crystal  system  functional  Seebeck coefficient with 10¹⁹ electrons per cm³ at 600 K by AMSET [μV/K]  peak power factor with electrons at 600 K by AMSET [μW/(cm K²)]  peak power factor with electrons at 600 K by AMSET along the best axis [μW/(cm K²)]  ratio of the best axis's peak power factor with electrons at 600 K by AMSET to the worst axis's at that doping  peak figure of merit with electrons at 600 K for an assumed lattice
pyrite-type CdSe₂  temperature: 600, bands: hse06, carriers: electrons, doping: 19  AMSET without the carriers' screening of phonons (r2SCAN's bands fitted to HSE06's, with spin-orbit coupling)  -462  17.6  17.6  1.0  0.69